Calculated properties

HSE06 gives RbMgAgTe2 (I-4m2) an average electron effective mass of 0.19 m_0. r2SCAN+D3(BJ) predicts that In3Ga5Se5S3 (P3m1) has an average electron effective mass of 0.16 m_0. TASK predicts that Hf2SnS5Se (P3m1) (+1.5% biaxial strain in the (0001) plane) has an average electron effective mass of 0.59 m_0. r2SCAN+rVV10 gives SrCaCuO2Br2 (I4mm) an average electron effective mass of 1.20 m_0. r2SCAN predicts that SrAl2P2 (P63/mmc) (remark: doubtful) has an average electron effective mass of 0.41 m_0. r2SCAN+rVV10 gives ordered Cs1.5K0.5Po (P-4m2) an average electron effective mass of 0.30 m_0. r2SCAN+U gives Na2MnSi2O6 (Pnnm) an average electron effective mass of 0.46 m_0. r2SCAN+rVV10 predicts that PaO2Cl (Cmcm) has an average electron effective mass of 16.00 m_0. r2SCAN+rVV10 gives BiScTe3 (R3m) an average electron effective mass of 1.10 m_0. r2SCAN+U gives VOF2 (vanadium oxydifluoride) (P1) an average electron effective mass of 16.00 m_0. r2SCAN predicts that Ga3Al4P6As (R3m) has an average electron effective mass of 0.35 m_0. r2SCAN+rVV10 predicts that Na2Ge2Se5 (Pna21) has an average electron effective mass of 0.51 m_0. r2SCAN gives InNbO4 (Cmmm) an average electron effective mass of 0.80 m_0. r2SCAN+rVV10 predicts that RbTlAu2Se2 (Amm2) has an average electron effective mass of 0.55 m_0. r2SCAN predicts that Na3Np3GeS8 (R-3m) has an average electron effective mass of 4.50 m_0. MGGAC predicts that C2ClNO (P-1) (at p = 0.5 GPa) has an average electron effective mass of 4.02 m_0. BLYP predicts that Ca2Ag2ZrSe4S (Cm) has an average electron effective mass of 0.49 m_0. r2SCAN+rVV10 predicts that C6H9ClN2 (P-1) has an average electron effective mass of 2.00 m_0. r2SCAN+U gives La2FeAlO6 (R-3) an average electron effective mass of 4.00 m_0. r2SCAN+U gives FeSeO4 (iron(II) selenate) (Cmcm) an average electron effective mass of 0.50 m_0. r2SCAN predicts that CaPd3F9 (Cc) has an average electron effective mass of 6.30 m_0. r2SCAN+U predicts that MgZnMnO4 (Imma) has an average electron effective mass of 1.30 m_0. r2SCAN+U gives Eu2Fe(BO3)2 (C2/m) an average electron effective mass of 1.20 m_0. r2SCAN+rVV10 gives TmInSnCl6 (P312) an average electron effective mass of 1.50 m_0.